DFT results

compound, space group, functional, result
KLi4TlBi2 intermetallic, P4/mmm, r2SCAN, nearest neighbours (Li–Bi) 3.08 Å; nearest neighbours (Li–Tl) 3.08 Å; nearest neighbours (K–Li) 3.21 Å
Hf4PdZn3 intermetallic, P4/mmm, r2SCAN, nearest neighbours (Hf–Zn) 2.84 Å; nearest neighbours (Hf–Pd) 2.86 Å
Ag3AsSe4, Pmn2_1, r²SCAN+rVV10, nearest neighbours (As–Se) 2.35 Å; nearest neighbours (Ag–Se) 2.59 Å
rubidium copper fluoride (RbCu4F8), C2/m, r²SCAN+U, nearest neighbours (Cu–F) 1.92 Å; nearest neighbours (Rb–F) 2.86 Å
nickel aluminum silicide (Ni2AlSi2), P-3m1, r2SCAN, nearest neighbours (Ni–Si) 2.25 Å; nearest neighbours (Ni–Al) 2.42 Å
AuSb4Te7, P-3m1, r²SCAN+rVV10, nearest neighbours (Au–Te) 2.90 Å; nearest neighbours (Sb–Te) 3.00 Å
Ti2Ta2In intermetallic, I4/mmm, r2SCAN, nearest neighbours (Ti–Ta) 2.82 Å; nearest neighbours (Ti–In) 2.95 Å
ScNi3Cu2 intermetallic, P6/mmm, r2SCAN, nearest neighbours (Ni–Ni) 2.38 Å; nearest neighbours (Ni–Cu) 2.40 Å; nearest neighbours (Sc–Cu) 2.75 Å
RbCeSn2Cl8, C2/m, r²SCAN+U, nearest neighbours (Sn–Cl) 2.50 Å; nearest neighbours (Ce–Cl) 2.76 Å; nearest neighbours (Rb–Cl) 3.19 Å
strontium platinum antimonide (SrPt2Sb2), I4/mmm, r2SCAN, nearest neighbours (Pt–Sb) 2.66 Å; nearest neighbours (Sr–Pt) 3.58 Å
KAlH4P4O14, P-1, r²SCAN+rVV10, nearest neighbours (H–O) 1.01 Å; nearest neighbours (P–O) 1.50 Å; nearest neighbours (Al–O) 1.88 Å; nearest neighbours (K–O) 2.69 Å
Y3CuZn3 intermetallic, C2/m, r2SCAN, nearest neighbours (Cu–Zn) 2.47 Å; nearest neighbours (Zn–Zn) 2.49 Å; nearest neighbours (Y–Zn) 2.90 Å; nearest neighbours (Y–Cu) 2.93 Å
SrMnGe2O6, C2/c, r²SCAN+U, nearest neighbours (Ge–O) 1.72 Å; nearest neighbours (Mn–O) 2.16 Å; nearest neighbours (Sr–O) 2.53 Å
YHfGa6 intermetallic, P4/mmm, r2SCAN, nearest neighbours (Ga–Ga) 2.88 Å; nearest neighbours (Hf–Ga) 2.88 Å; nearest neighbours (Y–Ga) 2.94 Å
CaRh2Al intermetallic, P4/mmm, r2SCAN, nearest neighbours (Rh–Al) 2.60 Å; nearest neighbours (Ca–Rh) 2.94 Å
C4H2Cl2N4O2, C2/c, r²SCAN+rVV10, nearest neighbours (H–N) 1.01 Å; nearest neighbours (O–N) 1.23 Å; nearest neighbours (C–N) 1.30 Å; nearest neighbours (C–C) 1.40 Å; nearest neighbours (C–Cl) 1.71 Å
C8H14O12Sr2, P2_1/c, r²SCAN+rVV10, nearest neighbours (H–O) 0.97 Å; nearest neighbours (H–C) 1.09 Å; nearest neighbours (C–O) 1.26 Å; nearest neighbours (Sr–O) 2.53 Å
ZrAl, Pbcm, r2SCAN, nearest neighbours (Al–Al) 2.69 Å; nearest neighbours (Zr–Al) 2.79 Å; nearest neighbours (Zr–Zr) 2.85 Å
nickel cobalt telluride (Ni2CoTe3), P2_1/m, r²SCAN+rVV10, nearest neighbours (Ni–Te) 2.43 Å; nearest neighbours (Co–Te) 2.56 Å
ScFeNiAl intermetallic, F-43m, r2SCAN, nearest neighbours (Fe–Al) 2.63 Å; nearest neighbours (Sc–Fe) 2.63 Å; nearest neighbours (Sc–Ni) 2.63 Å
radium scandium niobium oxide (Ra2ScNbO6), Fm-3m, r2SCAN, nearest neighbours (Nb–O) 2.02 Å; nearest neighbours (Sc–O) 2.15 Å; nearest neighbours (Ra–O) 2.95 Å
PtSbP, P2_13, r2SCAN, nearest neighbours (Pt–P) 2.46 Å; nearest neighbours (Sb–P) 2.51 Å
SrCoI4, I41/amd, r²SCAN+U+rVV10, nearest neighbours (Co–I) 2.59 Å; nearest neighbours (Sr–I) 3.33 Å
lanthanum silver tin selenide (LaAgSn2Se4), P2/m, r²SCAN+rVV10, nearest neighbours (Ag–Se) 2.96 Å; nearest neighbours (La–Se) 2.98 Å; nearest neighbours (Sn–Se) 2.99 Å